Crystal & Symmetry & Theory & Free-carrier plasma energy without interband screening [eV] & Smallest principal Drude plasma energy ħω_p [eV] & Plasmonic FOM (−Re ε/Im ε) at 633 nm & Solar absorptance at zero transmittance [%] & Light transmittance τ$_{v}$ of a 10 nm layer [%] & Spectral width of the hyperbolic regime [eV] \\
\hline
NiCuAu & Cmcm & r2SCAN & 5.57 & 5.51 & 0.42 & 33 & 25 & 0.00 \\